Calculated properties

DFT-r2SCAN run on ScRhAu2(100) slab (P4/mmm), terminated by RhAu over ScAu finished: work function = 4.85 eV